DFT results

compound  symmetry  theory  theoretical VBM–CBM gap [eV]
hexagonal Ta2AlB6  P6/mmm, hexagonal  DFT-PBE  0.00